Q: What does PBEsol give for Ti2VHfN4 (space group No. 47)?
A: The volume of the conventional unit cell (Z = 1) is 77.53 Å³ and the volume per atom is 9.691 Å³.

Q: What does PET-OMat-S (machine-learned potential) give for WV (space group No. 166)?
A: The unit-cell volume (hexagonal axes) is 91.48 Å³ and the number of formula units Z is 3.

Task: estimate the LDA result for CuAg4Br5 (space group No. 160).
Answer: volume of the unit cell (hexagonal axes, 30 atoms) 765.9 Å³ and volume per atom 25.53 Å³

Q: What does PBEsol give for Ni3Si4 (space group No. 12)?
A: The unit-cell volume is 173.8 Å³ and the number of atoms in the cell is 14.

Q: What does r2SCAN+U give for V2SiO4 (space group No. 51)?
A: The unit cell volume (14 atoms) is 147.7 Å³.

Task: estimate the r2SCAN result for Pd9ZrMg2 (space group No. 123).
Answer: volume of the conventional unit cell (12 atoms) 186.0 Å³ and volume per atom 15.50 Å³

Task: estimate the PBEsol result for Na3VO4 (space group I-42m).
Answer: volume of the conventional unit cell (16 atoms) 237.5 Å³ and volume per atom 14.85 Å³

Task: estimate the r2SCAN result for IrNiHf4 (space group No. 97).
Answer: volume of the unit cell (Z = 2) 225.2 Å³

Q: What does PBE give for Hg2TeS (space group No. 166)?
A: The volume of the conventional unit cell (hexagonal axes) is 303.8 Å³, the number of formula units Z is 3 and the volume per atom is 25.32 Å³.

Task: estimate the MACE-MPA-0 (machine-learned potential) result for CoFeB (space group No. 8).
Answer: unit cell volume 211.9 Å³, number of formula units Z 8 and volume per atom 8.830 Å³

Task: estimate the GFN1-xTB (tight binding) result for B4N3As (space group No. 25).
Answer: cell volume V 61.10 Å³ and number of atoms in the cell 8

Task: estimate the r2SCAN+rVV10 result for TlGeBr3 (space group No. 160).
Answer: unit cell volume (hexagonal axes, 15 atoms) 505.9 Å³